Calculated properties

When Zr6NiTe2 [P-62m] is calculated with DFT-r2SCAN, the mean atomic volume is 21.3 Å³/atom.